DFT results

Task: estimate the r²SCAN0 result for Ba2CaF6 (I4/mmm).
Answer: net spin moment 0.00 Bohr magnetons per atom

Task: estimate the r²SCAN result for YScAl2 (Fm-3m).
Answer: net spin moment 0.00 Bohr magnetons per atom